Calculated properties

| Compound | Space group | System | Theory | Remark | Result |
|---|---|---|---|---|---|
| orthorhombic Ir2La2MgLiSi4 | C222 | - | PET-OMat-S (machine-learned potential) | - | volume 18.3 Å³/atom |
| orthorhombic InLaO3 | - | interstitial calcium atom | r2SCAN | with one In atom pushed out of its site, with the framework broken | binding energy of one added Ca atom -2.76 eV |
| SrBaNI | P-3m1 | - | PBEsol | - | volume 28.3 Å³/atom |
| V4CP2N | P-3m1 | - | r2SCAN | - | nearest neighbours (V–N) 2.04 Å; nearest neighbours (V–C) 2.06 Å; nearest neighbours (V–P) 2.42 Å |
| tetragonal Fe4STe3 | P4mm | - | HSE06 | - | theoretical band gap 0.00 eV |
| orthorhombic AuLaBaSeS2 | Cmcm | potassium-for-barium substitution, optimal growth conditions for forming the defect | r2SCAN+rVV10 with HSE06 band edges | further charges may be stable | formation energy with Fermi level at valence band top (charge +1) 1.82 eV; formation energy with Fermi level at valence band top (charge 0) 0.91 eV; formation energy with Fermi level at valence band top (charge -1) 1.03 eV |
| orthorhombic Sn2CaBa | Cmcm | - | r2SCAN | - | absorption of a small sphere in water (400 to 700 nm) 13 μm²/μm³; absorption of a small sphere in water (700 to 1350 nm) 3.6 μm²/μm³ |
| tetragonal TaInMg2N4 | I-42m | - | r2SCAN | - | bulk over shear modulus 2.22; longitudinal sound speed 6.08 km/s; transverse sound speed 3.22 km/s; mean sound speed 3.60 km/s; Debye temperature 448 K; minimum lattice thermal conductivity 1.2 W/(m K) |